Computed values

r2SCAN with HSE06 band edges gives N at the S position in Cd4OS3 (Pmn21) (site 4b at 0.25 0.33 0.11) a spectral width of the emission at room temperature (h⁺ capture, initial q = -1) of 0.32 eV.
r2SCAN predicts that Pt8Zn2Si (C2/m) has a zz component of the Zn electric-field-gradient tensor in its principal axis system of 4.24 ×10²¹ V/m², an EFG asymmetry parameter η at the Zn site of 0.54, a size of the Zn NMR quadrupolar coupling CQ of 12.5 MHz, a highest-frequency Zn NQR line of 3.57 MHz, a zz component of the Si electric-field-gradient tensor in its principal axis system of -1.58 ×10²¹ V/m² and an EFG asymmetry parameter η at the Si site of 0.72.